Formula & Space group & Theory & Result \\
\hline
As2B5GaN4 & Amm2, orthorhombic & PBE+D3(BJ) & volume of the conventional unit cell (24 atoms) 300.3 Å³ \\
scandium bismuthide & Pm-3m, cubic & mBEEF & volume of the conventional unit cell 50.36 Å³; number of atoms in the cell 2 \\
BaN6PaW2 & P4/mmm, tetragonal & r2SCAN+rVV10 & volume of the conventional unit cell (10 atoms) 151.4 Å³ \\
CuErSb2 & P4/nmm, tetragonal & r2SCAN meta-GGA & volume of the conventional unit cell (Z = 2) 178.7 Å³; volume per atom 22.34 Å³ \\